With r2SCAN + spin-orbit coupling, we obtain for holes in CaH2P2O7 (C2/c, #15) (remark: The holes are so heavy that they may hop rather than move in bands, which the calculation assumes) a Seebeck coefficient (1e+18 cm⁻³ doping, 600 K) of 824 uV/K, a Seebeck coefficient (1e+19 cm⁻³ doping, 600 K) of 626 uV/K, a Seebeck coefficient (1e+20 cm⁻³ doping, 600 K) of 427 uV/K and a Seebeck coefficient (1e+21 cm⁻³ doping, 600 K) of 229 uV/K.
Calculations on holes in IrGeP (Pmn21, #31) with HSE06 + spin-orbit coupling yield a Seebeck coefficient (1e+18 cm⁻³ doping, 600 K) of 433 uV/K, a Seebeck coefficient (1e+19 cm⁻³ doping, 600 K) of 335 uV/K, a Seebeck coefficient (1e+20 cm⁻³ doping, 600 K) of 208 uV/K and a Seebeck coefficient (1e+21 cm⁻³ doping, 600 K) of 120 uV/K.
With HSE06 + spin-orbit coupling, we obtain for CB electrons in Bi3AsS3 (P21/m, #11) a Seebeck coefficient (1e+18 cm⁻³ doping, 600 K) of 16 uV/K, a Seebeck coefficient (1e+19 cm⁻³ doping, 600 K) of -66 uV/K and a Seebeck coefficient (1e+20 cm⁻³ doping, 600 K) of -102 uV/K.
Calculations on holes in CuSc5S8 (F-43m, #216) with HSE06 + spin-orbit coupling yield a Seebeck coefficient (1e+18 cm⁻³ doping, 600 K) of 745 uV/K, a Seebeck coefficient (1e+19 cm⁻³ doping, 600 K) of 546 uV/K, a Seebeck coefficient (1e+20 cm⁻³ doping, 600 K) of 349 uV/K and a Seebeck coefficient (1e+21 cm⁻³ doping, 600 K) of 157 uV/K.
With HSE06 + spin-orbit coupling, we obtain for holes in Mg2Si2AsP3 (C2, #5) a Seebeck coefficient (1e+18 cm⁻³ doping, 600 K) of 623 uV/K, a Seebeck coefficient (1e+19 cm⁻³ doping, 600 K) of 430 uV/K, a Seebeck coefficient (1e+20 cm⁻³ doping, 600 K) of 266 uV/K and a Seebeck coefficient (1e+21 cm⁻³ doping, 600 K) of 137 uV/K.
With HSE06 + spin-orbit coupling, we obtain for electrons in Ba2HfTiO6 (P4mm) a Seebeck coefficient (1e+18 cm⁻³ doping, 600 K) of -590 uV/K, a Seebeck coefficient (1e+19 cm⁻³ doping, 600 K) of -392 uV/K, a Seebeck coefficient (1e+20 cm⁻³ doping, 600 K) of -206 uV/K and a Seebeck coefficient (1e+21 cm⁻³ doping, 600 K) of -85 uV/K.
Calculations on holes in Ga2SbP (I-42d, #122) with HSE06 + spin-orbit coupling yield a Seebeck coefficient (1e+18 cm⁻³ doping, 600 K) of 535 uV/K, a Seebeck coefficient (1e+19 cm⁻³ doping, 600 K) of 342 uV/K, a Seebeck coefficient (1e+20 cm⁻³ doping, 600 K) of 177 uV/K and a Seebeck coefficient (1e+21 cm⁻³ doping, 600 K) of 71 uV/K.
Calculations on electrons in Pt2CdZn (P4/mmm) with r2SCAN + spin-orbit coupling (remark: The undoped crystal's own electrons and holes change the coefficient by 10 μV/K or more up to 10²¹ per cm³ at 300 K, up to 10²¹ at 600 K and up to 10²¹ at 900 K, and the second set's often at heavier doping and lower temperature too. Those values hang on the overlap, and on giving electrons and holes the same relaxation time) yield a Seebeck coefficient (1e+18 cm⁻³ doping, 600 K) of 0 uV/K, a Seebeck coefficient (1e+19 cm⁻³ doping, 600 K) of 0 uV/K, a Seebeck coefficient (1e+20 cm⁻³ doping, 600 K) of 0 uV/K and a Seebeck coefficient (1e+21 cm⁻³ doping, 600 K) of 0 uV/K.
With r2SCAN + spin-orbit coupling, we obtain for holes in Sr2CaPN (P4/mmm, #123) (remark: The undoped crystal's own electrons and holes change the coefficient by 10 μV/K or more up to 10¹⁹ per cm³ at 900 K, and the second set's often at heavier doping and lower temperature too. Those values hang on the gap, and on giving electrons and holes the same relaxation time. r2SCAN usually makes a gap too narrow. HSE06 gives these bands a gap of 1.06 eV) a Seebeck coefficient (1e+18 cm⁻³ doping, 600 K) of 550 uV/K, a Seebeck coefficient (1e+19 cm⁻³ doping, 600 K) of 358 uV/K, a Seebeck coefficient (1e+20 cm⁻³ doping, 600 K) of 179 uV/K and a Seebeck coefficient (1e+21 cm⁻³ doping, 600 K) of 75 uV/K.
With r2SCAN + spin-orbit coupling, we obtain for holes in K2ZrSi3O9 (P63/m, #176) (remark: The holes are so heavy that they may hop rather than move in bands, which the calculation assumes) a Seebeck coefficient (1e+18 cm⁻³ doping, 600 K) of 838 uV/K, a Seebeck coefficient (1e+19 cm⁻³ doping, 600 K) of 640 uV/K, a Seebeck coefficient (1e+20 cm⁻³ doping, 600 K) of 442 uV/K and a Seebeck coefficient (1e+21 cm⁻³ doping, 600 K) of 245 uV/K.
With r2SCAN + spin-orbit coupling, we obtain for CB electrons in MgZnSe2 (P-4m2, #115) a Seebeck coefficient (1e+18 cm⁻³ doping, 600 K) of -362 uV/K, a Seebeck coefficient (1e+19 cm⁻³ doping, 600 K) of -176 uV/K and a Seebeck coefficient (1e+20 cm⁻³ doping, 600 K) of -55 uV/K.
With HSE06 + spin-orbit coupling, we obtain for CB electrons in Cd(C2H6OS)2(SCN)2 (P-1, #2) a Seebeck coefficient (1e+18 cm⁻³ doping, 600 K) of -740 uV/K, a Seebeck coefficient (1e+19 cm⁻³ doping, 600 K) of -542 uV/K, a Seebeck coefficient (1e+20 cm⁻³ doping, 600 K) of -344 uV/K and a Seebeck coefficient (1e+21 cm⁻³ doping, 600 K) of -145 uV/K.